DFT results

| Crystal | Symmetry | Method | Remark | Result |
|---|---|---|---|---|
| Sn26.7In8O65.3 glass | - | r2SCAN+rVV10 | a learned potential made the glass | density 6.574 g/cm³; elastic modulus (E) 121.003 GPa; average cation coordination number 5.866; mean bond length ⟨d⟩ 2.092 Å; formation energy relative to the pure elements -1.741 eV atom⁻¹ |
| HgAl2Se2 | R-3m | vdW-DF3-opt2 | - | density 5.04 g/cm³; signed distance to the hull of all other phases (positive above) 32 meV/atom |
| Ti5Co2AgC5 | Pmma | GGA-PBEsol | - | density 6.27 g/cm³; signed distance to the hull of all other phases (positive above) 115 meV/atom; electronic density of states at the Fermi level N(E_F) 0.40 per eV per atom |
| TmFe2Si2 | I4/mmm | r²SCAN | - | density 7.38 g/cm³; signed distance to the hull of all other phases (positive above) -44 meV/atom; electronic density of states at the Fermi level N(E_F) 0.29 per eV per atom |